Computed values

Compound & Space group & Method & Unit cell volume (36 atoms) [Å³] & Volume per atom [Å³] \\
\hline
NaYRuH6 & F-43m & MACE-MPA-0 (machine-learned potential) & 345.4 & 9.593 \\